Computed values

Q: What does r2SCAN meta-GGA give for monoclinic barium lutetium fluoride (BaLu2F8) (C2/m, No. 12)?
A: The nearest neighbours (Lu–F) is 2.21 Å and the nearest neighbours (Ba–F) is 2.72 Å.